Ag(100) (Fm-3m) with a BaZrO3(100) (Pm-3m) overlayer | r2SCAN+rVV10 (remark: it rests on a soft mode; an idealized interface; this method failed its lab check) | inverse interfacial capacitance density including ionic relaxation: 1.6 m²/F | EOT increase with ions allowed to relax: 0.5 Å